DFT results

r2SCAN+D3(BJ)-ATM+SOC gives the (10-10) surface of V2Ru [P-3m1] (10.9 Å film) a D(E) averaged from about 0.2 eV below to about 0.2 eV above E_F of 0.847 states/eV per atom.
PBEsol+SOC gives HfNbF6 [Fm-3m] (remark: doubtful: a missing or small moment may come from starting with too little spin, or none) a D(E) averaged from about 0.2 eV below to about 0.2 eV above E_F of 1.221 states/eV per atom.
rev-vdW-DF2 gives 2H-niobium disulfide (+0.75% uniaxial strain along [1-100]) a D(E) averaged from about 0.2 eV below to about 0.2 eV above E_F of 0.910 states/eV per atom, a strain energy per atom of 0.487 meV atom⁻¹ and an applied uniaxial stress (σ > 0 for tension) of 1.191 GPa.
HSE06 predicts that Ti3Mo5 [C2] has a D(E) averaged from about 0.2 eV below to about 0.2 eV above E_F of 0.660 states/eV per atom.
HISS predicts that cobalt monoboride (CoB) [Pnma] (+1.6% biaxial strain in the (001) plane, other dimensions held) has a D(E) averaged from about 0.2 eV below to about 0.2 eV above E_F of 0.058 states/eV per atom, a strain energy per atom of 9.072 meV atom⁻¹ and a mean biaxial stress (tension positive) of 11.88 GPa.
OFR2 predicts that Hf3CN2 [Immm] has a D(E) averaged from about 0.2 eV below to about 0.2 eV above E_F of 0.255 states/eV per atom.
PBEsol gives Au5Ag [Cmmm] (+0.5% uniaxial strain along [010]) a D(E) averaged from about 0.2 eV below to about 0.2 eV above E_F of 0.276 states/eV per atom, a strain energy per atom of 0.035 meV atom⁻¹ and an applied uniaxial stress (σ > 0 for tension) of 0.326 GPa.
r2SCAN predicts that Mn2OsSn [F-43m] has a D(E) averaged from about 0.2 eV below to about 0.2 eV above E_F of 0.295 states/eV per atom, a mean magnitude of the group velocity on the Fermi surface of 4.928 10⁵ m/s, a spin polarisation near the Fermi level of 50.40 % and a highest spin magnetic moment among all atomic sites of 4.072 Bohr magnetons.
PBEsol predicts that Ti3NbC2N2 [R3m] (-4.5% uniaxial strain along [11-20], other dimensions held) has a D(E) averaged from about 0.2 eV below to about 0.2 eV above E_F of 0.342 states/eV per atom, a strain energy per atom of 37.43 meV atom⁻¹ and an applied uniaxial stress (σ > 0 for tension) of -28.26 GPa.
LDA+SOC gives WVCSi [Pmm2] a D(E) averaged from about 0.2 eV below to about 0.2 eV above E_F of 0.610 states/eV per atom and a mean magnitude of the group velocity on the Fermi surface of 2.609 10⁵ m/s.
optPBE-vdW gives RuCuZn2 [R-3m] (remark: doubtful) a D(E) averaged from about 0.2 eV below to about 0.2 eV above E_F of 0.490 states/eV per atom.
mTASK predicts that GaAlSb2 [P63mc] (remark: doubtful) has a D(E) averaged from about 0.2 eV below to about 0.2 eV above E_F of 0.135 states/eV per atom.
PBEsol predicts that HfW2NbSi4 [Pmm2] has a D(E) averaged from about 0.2 eV below to about 0.2 eV above E_F of 0.528 states/eV per atom.
PBEsol gives CrRhGa [P3m1] (remark: doubtful) a D(E) averaged from about 0.2 eV below to about 0.2 eV above E_F of 0.584 states/eV per atom, a spin polarisation near the Fermi level of 63.90 %, an arithmetic mean of the Voigt and Reuss shear moduli of 68.37 GPa, an E_VRH of 182.3 GPa, an elastic modulus C11 of 286.3 GPa and an elastic modulus C12 of 148.6 GPa.
TM gives BaCo2Sb2 [I4/mmm] a D(E) averaged from about 0.2 eV below to about 0.2 eV above E_F of 0.556 states/eV per atom, a spin polarisation near the Fermi level of 7.55 % and a highest spin magnetic moment among all atomic sites of 0.914 Bohr magnetons.
HSE06 predicts that CaLaSi2 [Pmc21] (remark: doubtful: the k-mesh, or the interpolation on it, may be too coarse) has a D(E) averaged from about 0.2 eV below to about 0.2 eV above E_F of 0.534 states/eV per atom.
rVV10 predicts that MnFeCo3PtNi2 [P2/m] has a D(E) averaged from about 0.2 eV below to about 0.2 eV above E_F of 1.203 states/eV per atom, a spin polarisation near the Fermi level of -3.10 % and a highest spin magnetic moment among all atomic sites of 2.806 Bohr magnetons.
LDA gives MoSi2-type Zr2Pd [I4/mmm] (+3% shear strain between [110] and [001]) a D(E) averaged from about 0.2 eV below to about 0.2 eV above E_F of 0.659 states/eV per atom, a mean magnitude of the group velocity on the Fermi surface of 4.331 10⁵ m/s, a strain energy per atom of 3.710 meV atom⁻¹ and a shearing stress of 2.090 GPa.
LAK gives Au5Zn4Pb [P4/mmm] a D(E) averaged from about 0.2 eV below to about 0.2 eV above E_F of 0.263 states/eV per atom.
r2SCAN predicts that Zn2GeAs3 [Cm] has a D(E) averaged from about 0.2 eV below to about 0.2 eV above E_F of 0.347 states/eV per atom.
r2SCAN predicts that tricopper silicide (Cu3Si) [Pm-3m] (on the lattice of Ni3Si) has a D(E) averaged from about 0.2 eV below to about 0.2 eV above E_F of 0.233 states/eV per atom, a mean magnitude of the group velocity on the Fermi surface of 10.77 10⁵ m/s, a direction-averaged Drude plasma frequency of 8.526 eV and a ρ_0λ averaged over transport directions of 7.643 10⁻¹⁶ Ω m².
LAK gives ZrIr2Li [P4/mmm] a D(E) averaged from about 0.2 eV below to about 0.2 eV above E_F of 0.582 states/eV per atom.
rMS-RPBEl predicts that Hf2CN [Pmma] has a D(E) averaged from about 0.2 eV below to about 0.2 eV above E_F of 0.354 states/eV per atom.
LDA predicts that Zr2Ti2CoIrSi4 [C222] has a D(E) averaged from about 0.2 eV below to about 0.2 eV above E_F of 0.886 states/eV per atom, a spin polarisation near the Fermi level of 1.53 % and a highest spin magnetic moment among all atomic sites of 0.253 Bohr magnetons.
MS-PBEl predicts that LaIr3Ni2 [P6/mmm] has a D(E) averaged from about 0.2 eV below to about 0.2 eV above E_F of 0.832 states/eV per atom.
r2SCAN gives HfNb2WC3 [R3m] (at 3 GPa) a D(E) averaged from about 0.2 eV below to about 0.2 eV above E_F of 0.349 states/eV per atom.
vdW-DF predicts that LaMn2GeSi [I4mm] has a D(E) averaged from about 0.2 eV below to about 0.2 eV above E_F of 0.729 states/eV per atom, a spin polarisation near the Fermi level of -35.68 % and a highest spin magnetic moment among all atomic sites of 2.171 Bohr magnetons.
LDA predicts that Ti2V2Si2C [Cm] (at 9 GPa) has a D(E) averaged from about 0.2 eV below to about 0.2 eV above E_F of 0.659 states/eV per atom.
PBEsol gives VPd2 [Immm] (+2% biaxial strain in the (010) plane, other dimensions held) a D(E) averaged from about 0.2 eV below to about 0.2 eV above E_F of 0.876 states/eV per atom, a mean magnitude of the group velocity on the Fermi surface of 3.779 10⁵ m/s, a strain energy per atom of 15.08 meV atom⁻¹ and a mean biaxial stress (tension positive) of 8.173 GPa.
TM gives the (10-10) surface of ZrNb2CN2 [P-3m1] (5.5 Å film) a D(E) averaged from about 0.2 eV below to about 0.2 eV above E_F of 0.534 states/eV per atom.
PBEsol predicts that the (100) surface of Ni5Ga2Sb [I4/mmm] (9.3 Å film) (remark: doubtful: the average over energy may be far from the value at the Fermi level itself, and can even change the other way) has a D(E) averaged from about 0.2 eV below to about 0.2 eV above E_F of 0.627 states/eV per atom.
rev-vdW-DF2 gives the (010) surface of Rh2AgZn3 [Cmmm] (19.0 Å film) a D(E) averaged from about 0.2 eV below to about 0.2 eV above E_F of 0.258 states/eV per atom.